Computed values

Crystal, Space group, Theory, Result
SnGeSSe, R3m, optB88-vdW, volume of the conventional unit cell (hexagonal axes) 294.9 Å³; number of formula units Z 3
FeSi22O44(PO4), P1, r²SCAN, volume of the conventional unit cell (Z = 1) 912.2 Å³
Mg5NiZn4, P4/mmm, r²SCAN, volume of the conventional unit cell (10 atoms) 165.3 Å³
FePd4Au, Pmmm, r²SCAN, volume of the conventional unit cell 89.97 Å³; number of atoms in the cell 6
Cu2GaBS4, I-4, PET-MAD-S 1.6 (machine-learned potential), volume of the conventional unit cell 260.2 Å³; number of atoms in the cell 16
TlOF, Pbcm, r²SCAN, volume of the conventional unit cell 167.5 Å³; number of atoms in the cell 12; volume per atom 13.96 Å³
Ag3Au3O4, R-3m, SevenNet-l3i5 (machine-learned potential), "volume of the conventional unit cell (hexagonal axes, 30 atoms) 534.3 Å³"
La3As2Bi, P-3m1, MACE-MPA-0 (machine-learned potential), volume of the conventional unit cell (6 atoms) 191.8 Å³